{"compound": "tetragonal B1 In1 N2", "space_group": "P-4m2, #115", "system": "+1% (110) biaxial strain", "method": "GW (G0W0 from PBE)", "calculated smallest direct gap [eV]": 1.421}
{"compound": "CsCl-type ZrCu", "system": "spin-restricted", "method": "r²SCAN", "density [g/cm³]": 7.46, "cohesive energy [eV/atom]": 4.88, "states at Fermi level [per eV per atom]": 1.522, "experiment": "ZrCu (amorphous): density = 7.404 g/cm³"}